Computed values

compound & symmetry & system & theory & result & experiment \\
\hline
CeSbTe & - & (001) slab, roughly 9 angstroms thick & DFT (PBEsol) & lattice constant a 4.317 Å; mean distance to the nearest neighbour 3.146 Å; height between the outermost atoms 6.775 Å & - \\
MgCaSb$_2$ & Pmmn, no. 59 & - & DFT (r2SCAN) & lattice constant a 4.407 Å; lattice constant b 4.410 Å; lattice constant c 11.45 Å; density 4.596 g/cm³; mean distance to the nearest neighbour 3.043 Å; shortest distance between two atoms 2.869 Å & - \\
Mo2N & I41/amd & - & rVV10 & lattice constant a 4.296 Å; lattice constant c 8.074 Å & a = 4.21, c = 8.06 Å (tetragonal) \\
ZnS (zinc monosulfide) & P3m1, no. 156 & Na dopant on a Zn site (site 2 of 8), 1 in every 24 substituted & DFT (r2SCAN) & lattice constant a 3.822 Å; lattice constant c 25.07 Å; mean distance from the doped site to its 4 nearest neighbours 2.607 Å; change in volume per atom 1.233 % & - \\
Pt$_2$La$_3$ & R-3, no. 148 & Sr dopant on a La site (10-fold site), 1 in every 18 substituted & DFT (r2SCAN) & lattice constant a 9.179 Å; lattice constant c 17.32 Å; mean distance from the doped site to its 10 nearest neighbours 3.381 Å; change in volume per atom 0.445 % & - \\
ThOsH6 & R-3m & at 2 GPa & DFT (r2SCAN) & lattice constant a 4.523 Å; lattice constant c 11.53 Å; density 10.44 g/cm³; mean distance to the nearest neighbour 1.782 Å; shortest distance from H to its first shell of neighbours 1.681 Å; longest distance from H to its first shell of neighbours 1.681 Å & - \\
TaAgCl$_6$ & R-3, no. 148 & pressurized to 1 GPa & hybrid DFT (HSE06) & lattice constant a 6.322 Å; lattice constant c 17.39 Å; density 4.149 g/cm³; mean distance to the nearest neighbour 2.401 Å; shortest distance from Cl to its first shell of neighbours 2.350 Å; longest distance from Cl to its first shell of neighbours 2.350 Å & - \\
Fe$_3$Ta & Pm-3m, no. 221 & - & DFT (PBEsol) & lattice constant a 3.627 Å; density 12.13 g/cm³; mean distance to the nearest neighbour 2.564 Å; mean distance from Ta to its 12 nearest neighbours 2.564 Å & - \\
CuLa$_3$ & Cmcm, no. 63 & - & DFT (r2SCAN) & lattice constant a 3.840 Å; lattice constant b 12.51 Å; lattice constant c 10.20 Å; density 6.510 g/cm³; mean distance to the nearest neighbour 3.035 Å; shortest distance from Cu to another atom 3.018 Å & - \\
Zr2SnS6 & P-3m1 & - & HSE06+D3 & lattice constant a 3.657 Å; lattice constant c 18.09 Å; density 3.913 g/cm³; mean distance to the nearest neighbour 2.557 Å; shortest distance from S to its first shell of neighbours 2.555 Å; longest distance from S to its first shell of neighbours 2.559 Å & - \\
Pt$_2$PdSb$_2$ & R-3m, no. 166 & - & DFT (r2SCAN) & lattice constant a 4.028 Å; lattice constant c 21.28 Å; density 12.33 g/cm³; mean distance to the nearest neighbour 2.654 Å & - \\
GaAs (gallium monoarsenide) & - & - & DFT (r2SCAN) & lattice constant a 5.667 Å & a = 5.653 Å (cubic) \\
Cd$_3$MgTe$_4$ & Amm2, no. 38 & S dopant on a Te site (next to 2 Cd and 2 Mg), 1 in every 16 substituted & DFT (r2SCAN) & lattice constant a 4.593 Å; lattice constant b 9.176 Å; lattice constant c 12.95 Å; mean distance from the doped site to its 4 nearest neighbours 2.559 Å; change in volume per atom -2.169 % & - \\
MoSiC$_2$ & R3m, no. 160 & - & DFT (r2SCAN) & lattice constant a 3.105 Å; lattice constant c 16.68 Å; density 5.296 g/cm³; mean distance to the nearest neighbour 1.929 Å & - \\
AuRb$_4$I$_2$Cl & P2/m, no. 10 & - & hybrid DFT (HSE06) & lattice constant a 8.792 Å; lattice constant b 5.060 Å; lattice constant c 8.794 Å & - \\
Bi$_2$Zn$_2$Ba & I4/mmm, no. 139 & uniaxial strain ε = +1.5% along [110] & DFT (r2SCAN) & lattice constant a 5.076 Å; lattice constant c 11.02 Å; density 8.030 g/cm³; mean distance to the nearest neighbour 2.910 Å; shortest distance from Bi to its first shell of neighbours 2.966 Å; longest distance from Bi to its first shell of neighbours 2.966 Å & - \\
Rb$_3$SbF$_6$ & R3, no. 146 & -1% (0001) biaxial strain & hybrid DFT (HSE06) & lattice constant a 6.799 Å; lattice constant c 15.93 Å; density 3.845 g/cm³; mean distance to the nearest neighbour 2.345 Å; shortest distance from F to its first shell of neighbours 2.062 Å; longest distance from F to its first shell of neighbours 2.309 Å & - \\
RuMo$_2$Ti$_2$ & I4/mmm, no. 139 & - & DFT (r2SCAN) & lattice constant a 3.112 Å; lattice constant c 15.71 Å; density 8.484 g/cm³; mean distance to the nearest neighbour 2.663 Å; shortest distance from Ru to its first shell of neighbours 2.672 Å; longest distance from Ru to its first shell of neighbours 2.672 Å & - \\